Values from experiment

| formula | unit cell volume, measured |
|---|---|
| CrGe (FeSi type, P213, Z = 4) | 109.2 Å³, or 13.65 Å³ per atom |